First-principles data

Pd6MoMg (#123)
functional: LAK
volume of the conventional unit cell: 128.6 Å³
number of atoms in the cell: 8

WSe3Br6 (#147)
functional: r²SCAN+rVV10
unit cell volume: 639.2 Å³
number of atoms in the cell: 20

B20 AlPt
functional: PBE
unit-cell volume (Z = 4): 119.1 Å³
volume per atom: 14.89 Å³

Heusler AlZrCu2 (#225)
functional: r²SCAN+rVV10
cell volume: 236.6 Å³
number of atoms in the cell: 16